{"compound": "NaBaPdH₃", "space_group": "P6₃/mmc", "system": "vacant H site (Va_H)", "method": "r²SCAN with HSE06 band edges", "ZPL position for hole capture by a center of charge 0 [eV]": 1.32, "relaxation energy E_rel (hole capture, initial charge 0) [eV]": 0.51, "average vibrational quantum for hole capture by a center of charge 0 [meV]": 45, "lower-bound Huang-Rhys factor for capture of a hole by the defect with charge 0": 11.2, "classical hole capture barrier (q = 0) [eV]": 0.32, "emission peak energy for radiative hole capture in charge state 0 [eV]": 0.81}
{"compound": "stannite Ag₂CdGeSe₄", "space_group": "I-42m", "system": "Sb-on-Ge substitution (Sb_Ge)", "method": "r²SCAN+rVV10 with HSE06 band edges", "ZPL position for hole capture by a center of charge 0 [eV]": 0.67, "relaxation energy E_rel (hole capture, initial charge 0) [eV]": 0.28, "average vibrational quantum for hole capture by a center of charge 0 [meV]": 20, "lower-bound Huang-Rhys factor for capture of a hole by the defect with charge 0": 13.8, "classical hole capture barrier (q = 0) [eV]": 0.14, "emission peak energy for radiative hole capture in charge state 0 [eV]": 0.40}
{"compound": "Zn₄P₆ON₁₂", "space_group": "I-43m", "system": "vacant O site (Va_O)", "method": "r²SCAN with HSE06 band edges", "remark": "further charges may be stable", "zero-phonon energy for electron capture at a centre of charge +2 [eV]": 2.70, "E_rel (e⁻ capture at q = +2) [eV]": 1.55, "⟨ħω⟩ (e⁻ capture, initial q = +2) [meV]": 30, "S (Huang–Rhys, lower bound) for e⁻ capture at q = +2": 51.7, "classical nonradiative multiphonon (NMP) barrier for electron capture in charge state +2 [eV]": 0.21, "peak emission energy E_em for electron capture at charge +2 (if radiative) [eV]": 1.15}
{"compound": "L-SbOF", "system": "Sn-on-Sb substitution (Sn_Sb)", "method": "r²SCAN+rVV10 with HSE06 band edges", "zero-phonon energy for electron capture at a centre of charge 0 [eV]": 3.00, "E_rel (e⁻ capture at q = 0) [eV]": 1.12, "⟨ħω⟩ (e⁻ capture, initial q = 0) [meV]": 52, "S (Huang–Rhys, lower bound) for e⁻ capture at q = 0": 21.6, "classical nonradiative multiphonon (NMP) barrier for electron capture in charge state 0 [eV]": 0.80, "peak emission energy E_em for electron capture at charge 0 (if radiative) [eV]": 1.89}
{"compound": "K₂Ca₆Si₄O₁₅", "space_group": "P2/c", "system": "Al-on-Si substitution (Al_Si), site 4g at 0.22 0.21 0.24", "method": "r²SCAN with HSE06 band edges", "zero-phonon energy for electron capture at a centre of charge 0 [eV]": 5.37, "E_rel (e⁻ capture at q = 0) [eV]": 0.91, "⟨ħω⟩ (e⁻ capture, initial q = 0) [meV]": 67, "S (Huang–Rhys, lower bound) for e⁻ capture at q = 0": 13.7, "classical nonradiative multiphonon (NMP) barrier for electron capture in charge state 0 [eV]": 5.45, "peak emission energy E_em for electron capture at charge 0 (if radiative) [eV]": 4.46}
{"compound": "Cu₂GaBS₄", "space_group": "I-4", "system": "vacant S site (Va_S)", "method": "r²SCAN with HSE06 band edges", "remark": "further charges may be stable", "ZPL position for hole capture by a center of charge -1 [eV]": 1.84, "relaxation energy E_rel (hole capture, initial charge -1) [eV]": 0.44, "average vibrational quantum for hole capture by a center of charge -1 [meV]": 27, "classical hole capture barrier (q = -1) [eV]": 1.13, "emission peak energy for radiative hole capture in charge state -1 [eV]": 1.40, "emission linewidth at room temperature for hole capture by the -1 charge state [eV]": 0.37}
{"compound": "AlTaO₄", "space_group": "I4₁md", "system": "Si-on-Al substitution (Si_Al)", "method": "r²SCAN with HSE06 band edges", "remark": "further charges may be stable", "ZPL position for hole capture by a center of charge 0 [eV]": 3.50, "relaxation energy E_rel (hole capture, initial charge 0) [eV]": 0.93, "average vibrational quantum for hole capture by a center of charge 0 [meV]": 81, "lower-bound Huang-Rhys factor for capture of a hole by the defect with charge 0": 11.4, "classical hole capture barrier (q = 0) [eV]": 1.78, "emission peak energy for radiative hole capture in charge state 0 [eV]": 2.57}
{"compound": "CdAlAsSe", "space_group": "R3m", "system": "O-on-As substitution (O_As)", "method": "r²SCAN+rVV10 with HSE06 band edges", "zero-phonon energy for electron capture at a centre of charge 0 [eV]": 1.09, "E_rel (e⁻ capture at q = 0) [eV]": 0.73, "⟨ħω⟩ (e⁻ capture, initial q = 0) [meV]": 27, "S (Huang–Rhys, lower bound) for e⁻ capture at q = 0": 27.3, "classical nonradiative multiphonon (NMP) barrier for electron capture in charge state 0 [eV]": 0.05}